Calculated properties

Rh [Fm-3m] by PBE -> unit-cell volume (4 atoms) 56.58 Å³, volume per atom 14.15 Å³
Al2 Cu1 Mo1 [#65] by r²SCAN -> unit-cell volume 114.2 Å³, number of atoms in the cell 8
Au3 Ca2 Cu1 Ge4 [#115] by r²SCAN -> unit-cell volume 197.7 Å³, number of atoms in the cell 10
I1 Rh1 Te1 [#12] by r2SCAN+D3 -> unit-cell volume 334.4 Å³, number of formula units Z 4, volume per atom 27.87 Å³
As5 Sb1 Se4 Te5 [#8] by LDA -> unit-cell volume (30 atoms) 767.7 Å³
C1 Cs1 F1 O3 Sn1 [#187] by r²SCAN -> unit-cell volume (7 atoms) 122.8 Å³
vacancy-ordered double perovskite Rb2PtBr6 [Fm-3m] by HSEsol -> unit-cell volume (Z = 4) 1129 Å³
Ag1 Cu1 In1 [#160] by PBE -> unit-cell volume (hexagonal axes, Z = 3) 163.6 Å³
Mg2Mn2S3Se [C2/m] by PBEsol -> unit-cell volume 278.0 Å³, number of formula units Z 2, volume per atom 17.38 Å³
Ta2Ga [P63/mmc] by HSEsol+SOC -> unit-cell volume (6 atoms) 98.46 Å³, volume per atom 16.41 Å³
Pb2 S4 Sn1 Zn1 [#25] by SevenNet-0 (machine-learned potential) -> unit-cell volume 195.4 Å³, number of formula units Z 1
Cd3 O1 Sn1 [#221] by OFR2 -> unit-cell volume 99.73 Å³, number of atoms in the cell 5
Nb4 V1 Zn1 [#38] by PBEsol -> unit-cell volume 193.8 Å³, number of formula units Z 2
Co2PBr [P-6m2] by PBE -> unit-cell volume 57.93 Å³, number of atoms in the cell 4, volume per atom 14.48 Å³
Al3 Co1 Ge2 Nb3 [#189] by r²SCAN -> unit-cell volume 136.3 Å³, number of atoms in the cell 9
As3 Hg4 Na1 [#123] by PBE -> unit-cell volume 202.8 Å³, number of atoms in the cell 8
SnP2S6 [R3] by revPBE+D3 -> unit-cell volume (hexagonal axes, 27 atoms) 567.5 Å³, volume per atom 21.02 Å³
Al1 Bi3 Cd3 Ga2 Te3 [#8] by HISS -> unit-cell volume 790.7 Å³, number of atoms in the cell 24, volume per atom 32.95 Å³
Cr3Si-type Mo₃Al by BEEF-vdW -> unit-cell volume (8 atoms) 123.1 Å³
Al3 Co1 Hf1 Ni2 Zr2 [#38] by r2SCAN+SOC -> unit-cell volume 281.3 Å³, number of formula units Z 2, volume per atom 15.63 Å³
Ag1 Ir1 Zn6 [#25] by r²SCAN -> unit-cell volume (8 atoms) 113.3 Å³, volume per atom 14.16 Å³
Mo1 Ti1 Zr1 [#107] by r²SCAN -> unit-cell volume 110.4 Å³, number of formula units Z 2, volume per atom 18.40 Å³
Cs2YbCl4 [I4/mmm] by HSE06 -> unit-cell volume (Z = 2) 520.0 Å³
Cd1 Na2 S4 Sn1 [#121] by MACE-MPA-0 (machine-learned potential) -> unit-cell volume 372.4 Å³, number of formula units Z 2, volume per atom 23.28 Å³
Sr16V8O31 [P1] by r2SCAN+U -> unit-cell volume (Z = 1) 747.5 Å³
Mn3 Ni2 Pd3 Pt2 [#99] by PET-OMat-S (machine-learned potential) -> unit-cell volume (Z = 1) 140.6 Å³
H2 La2 S1 Se1 [#164] by optPBE-vdW -> unit-cell volume 115.1 Å³, number of formula units Z 1
TaNbSi2P2 [P4mm] by BEEF-vdW -> unit-cell volume (6 atoms) 91.18 Å³
Sc6GaSb2 [P-62m] by r²SCAN -> unit-cell volume 206.0 Å³, number of formula units Z 1
Nb2 Te1 [#164] by PET-OMat-S (machine-learned potential) -> unit-cell volume 184.9 Å³, number of formula units Z 3, volume per atom 20.55 Å³
Cd2 Cs3 O8 Ti2 Tl1 [#81] by MACE-MPA-0 (machine-learned potential) -> unit-cell volume 332.8 Å³, number of atoms in the cell 16
Au1 Co1 P2 Sr2 [#187] by r²SCAN -> unit-cell volume 131.1 Å³, number of formula units Z 1